Calculated properties

At the r²SCAN shifted to the HSE06 gap level, FrCmO2 [P63/mmc] shows a refractive index at 589 nm (across c) of 2.15 and a refractive index at 589 nm (along c) of 2.06.